| Compound | Space group | Functional | Remark | Result |
|---|---|---|---|---|
| double perovskite Mn2FeReO6 | - | hybrid DFT (HSE06) | - | theoretical minimum vertical gap between the valence and conduction bands 0.96 eV |
| KNa2TaO4 | I-42m | hybrid DFT (HSE06) | - | theoretical minimum vertical gap between the valence and conduction bands 5.97 eV; theoretical SOC-corrected band gap 5.68 eV; theoretical smallest direct gap including spin–orbit coupling (SOC) 5.96 eV |
| cubic Y3Al3Cr2O12 | Ia-3d, #230 | r²SCAN+U | - | theoretical minimum vertical gap between the valence and conduction bands 3.56 eV |
| monoclinic CuCr2O5 | C2/c, #15 | hybrid DFT (HSE06) | - | theoretical minimum vertical gap between the valence and conduction bands 1.76 eV |
| galenobismutite (PbBi2S4) | - | PBE0 | it relaxed far from the starting structure | theoretical minimum vertical gap between the valence and conduction bands 2.33 eV |
| KCdPdCl6 | C2 | r²SCAN+rVV10 | - | theoretical minimum vertical gap between the valence and conduction bands 0.92 eV |
| inverse spinel copper(II) gallate | Imma, #74 | hybrid DFT (HSE06) | - | theoretical minimum vertical gap between the valence and conduction bands 3.21 eV |
| monoclinic Ca2AgSbO6 | P21/m, #11 | hybrid DFT (HSE06) | - | theoretical minimum vertical gap between the valence and conduction bands 1.78 eV |
| rhombohedral AlGeTe3 | R-3, #148 | hybrid DFT (HSE06) | - | theoretical minimum vertical gap between the valence and conduction bands 1.79 eV; theoretical SOC-corrected band gap 1.49 eV |
| monoclinic CsNpF5 | C2/c, #15 | DFT (r2SCAN) | - | theoretical minimum vertical gap between the valence and conduction bands 1.94 eV; theoretical SOC-corrected band gap 1.88 eV |
| triclinic C9H9ClN4O | P-1, #2 | hybrid DFT (HSE06) | - | theoretical minimum vertical gap between the valence and conduction bands 4.47 eV; theoretical SOC-corrected band gap 4.45 eV |
| π-thulium borate | - | hybrid DFT (HSE06) | 4f levels left out | theoretical minimum vertical gap between the valence and conduction bands 7.58 eV |
| hexagonal Cs3As (cesium arsenide) | P63cm, #185 | r²SCANh | - | theoretical minimum vertical gap between the valence and conduction bands 0.72 eV |
| monoclinic Ba2Sr2Sb3 | C2/m, #12 | r²SCAN+rVV10 | - | theoretical minimum vertical gap between the valence and conduction bands 0.99 eV; theoretical SOC-corrected band gap 0.84 eV |
| monoclinic K2TiH2F8 | P21/c, #14 | hybrid DFT (HSE06) | - | theoretical minimum vertical gap between the valence and conduction bands 7.03 eV; theoretical SOC-corrected band gap 7.02 eV |
| monoclinic RbK2OF | P21/m, #11 | DFT (r2SCAN) | - | theoretical minimum vertical gap between the valence and conduction bands 1.67 eV |